BaRh2Sn2 (I4/mmm, no. 139)
functional: DFT-r2SCAN
distance to the convex hull: 0.0 meV/atom
E_coh: 4.55 eV/atom
DOS(EF): 0.34 per eV per atom
bare Sommerfeld coefficient: 3.95 mJ/(mol K²)
mass per unit volume: 7.94 g/cm^3
formation energy E_f calculated with spin–orbit coupling (SOC): -0.663 eV/atom

TiNi2P2 (I4/mmm)
functional: PBEsol+DMFT
Sommerfeld coefficient γ: 4.965 mJ/(mol K²)

MoP (P-6m2, no. 187)
functional: DFT-r2SCAN
heat capacity Cp at 300 K: 43.0 J/(mol K)
specific heat (300 K): 0.339 J g⁻¹ K⁻¹
electronic heat capacity: 0.6 J/(mol K)

amorphous Si69Mg23B8 oxynitride with 5% N
functional: r²SCAN+rVV10
remark: a learned potential made the glass
phonon contribution to the entropy at 300 K: 1.71 k_B per atom
phonon zero-point energy: 101 meV/atom

Hf2MoSiC4 (P3m1, no. 156), +1.5% uniaxial strain parallel to [1-100]
functional: PBEsol+DMFT
Sommerfeld coefficient γ: 5.576 mJ/(mol K²)

LaPdP (P63/mmc, no. 194)
functional: DFT-r2SCAN
phonon entropy Sph(50 K): 13.8 J/(mol K)
phonon entropy Sph(100 K): 41.7 J/(mol K)
phonon entropy Sph(200 K): 83.4 J/(mol K)
phonon entropy Sph(298 K): 111.0 J/(mol K)
phonon entropy Sph(600 K): 162.0 J/(mol K)
phonon entropy Sph(1000 K): 199.8 J/(mol K)

Ta3Fe3Ni3AlGa2 (Imm2, no. 44)
functional: PBEsol+DMFT
Sommerfeld coefficient γ: 47.58 mJ/(mol K²)

Y2PtIn (P4/mmm, no. 123)
functional: DFT-r2SCAN
distance to the convex hull: 58 meV/atom
E_coh: 5.03 eV/atom
DOS(EF): 0.52 per eV per atom
bare Sommerfeld coefficient: 4.88 mJ/(mol K²)
mass per unit volume: 8.44 g/cm^3
formation energy E_f calculated with spin–orbit coupling (SOC): -0.934 eV/atom

CaMnSn (P4/nmm, no. 129)
functional: DFT-r2SCAN
phonon entropy Sph(50 K): 12.3 J/(mol K)
phonon entropy Sph(100 K): 39.9 J/(mol K)
phonon entropy Sph(200 K): 83.1 J/(mol K)
phonon entropy Sph(298 K): 111.0 J/(mol K)
phonon entropy Sph(600 K): 162.3 J/(mol K)
phonon entropy Sph(1000 K): 200.1 J/(mol K)

LiPa9O20 (P-1, no. 2)
functional: DFT-r2SCAN
distance to the convex hull: 0.0 meV/atom
E_coh: 7.66 eV/atom
DOS(EF): 0.37 per eV per atom
bare Sommerfeld coefficient: 26.4 mJ/(mol K²)
mass per unit volume: 9.94 g/cm^3
formation energy E_f calculated with spin–orbit coupling (SOC): -3.820 eV/atom

AgCuCdSnSe4 (I-4)
functional: r²SCAN+rVV10
phonon entropy Sph(50 K): 67.2 J/(mol K)
phonon entropy Sph(100 K): 148.0 J/(mol K)
phonon entropy Sph(200 K): 264.8 J/(mol K)
phonon entropy Sph(298 K): 339.2 J/(mol K)
phonon entropy Sph(600 K): 476.0 J/(mol K)
phonon entropy Sph(1000 K): 577.6 J/(mol K)

Cs3Ag2I7 (I4/mmm, no. 139)
functional: r²SCAN+rVV10
distance to the convex hull: 8 meV/atom
E_coh: 2.58 eV/atom
DOS(EF): 0.23 per eV per atom
bare Sommerfeld coefficient: 6.5 mJ/(mol K²)
mass per unit volume: 5.00 g/cm^3
formation energy E_f calculated with spin–orbit coupling (SOC): -0.999 eV/atom